Computed values

[r2SCAN+rVV10] LiSi3As3 [C2/m]: magnetic moment = 0.00 μB/formula unit
[DFT (r2SCAN)] Rh2In2Pb [P-3m1]: magnetic moment = 0.00 μB/formula unit
[DFT-LDA] CrVS2Se2 [P3m1]: magnetic moment = 0.44 μB/formula unit
[DFT (r2SCAN)] thorite (ThSiO4): magnetic moment = 0.00 μB/formula unit